DFT results

* MgCoPdO3 (C2/c): r2SCAN+U cell volume 962.9 Å³, number of atoms in the cell 96
* SiC (Pmma): GFN1-xTB (tight binding) (remark: doubtful: it relaxed to a cell whose proportions differ from the given one's by over 8%) cell volume 46.13 Å³, number of formula units Z 2
* ScFeGe (No. 129): r²SCAN cell volume 99.72 Å³, number of formula units Z 2, volume per atom 16.62 Å³
* Pt₃Sb₂Se₂ (No. 199): MACE-MPA-0 (machine-learned potential) cell volume 610.6 Å³, number of formula units Z 4
* CuRuO3 (Pmmm): r²SCAN cell volume (5 atoms) 68.15 Å³
* NaSr₂InI₆ (No. 146): GGA-PBEsol cell volume (hexagonal axes) 1300 Å³, number of atoms in the cell 30
* MgHgS₂ (No. 160): AM05 cell volume (hexagonal axes) 294.2 Å³, number of formula units Z 3
* WZ aluminum arsenide: GGA-PBEsol cell volume 91.69 Å³, number of formula units Z 2